compound; space group; method; remark; net magnetic moment per formula unit [μB]
tetragonal CsAs4F13; No. 82; DFT (PBE); -; 0.00
rhombohedral BaMn2As2O8; No. 148; PBE+U; -; 0.00
trigonal Ti4Ta3Hg2B12; No. 164; r2SCAN meta-GGA; -; 0.00
tetragonal Tl2Ga4Te9; No. 83; r2SCAN meta-GGA; -; 0.00
cubic Fe2Ga3Si; No. 227; r2SCAN meta-GGA; -; 0.00
rhombohedral Nb2CSe2; No. 166; r²SCAN+rVV10; -; 0.00
orthorhombic RbAuUSe3; No. 63; r²SCAN+rVV10; -; 2.00
Pb3CrO6; P21; HSE06 hybrid DFT; -; 0.00
monoclinic Cd4AlPTe4; No. 4; r²SCAN+rVV10; -; 0.00
orthorhombic Ba4BiInO8; No. 65; r2SCAN meta-GGA; -; 0.00
orthorhombic Cu(OH)Br; No. 61; r²SCAN+rVV10; -; 0.00
TmBiTe3; R3m; r²SCAN+rVV10; 4f moments left out; 0.00
Ga3AlN4; Pm; r2SCAN meta-GGA; -; 0.00
Rb2MnU2Se6; C2/m; r²SCAN+rVV10; -; 9.00
orthorhombic TiHgB; No. 63; DFT (PBE); -; 0.00
Ti6WO12; R-3; DFT (PBEsol); another spin order may be lower; 6.00